First-principles data

* orthorhombic ordered InAs0.5P0.5 [Cmmm]: r2SCAN+rVV10 calculated bandgap 0.72 eV
* tetragonal F8NpRb2Tl [I-4m2]: HSE calculated bandgap 2.33 eV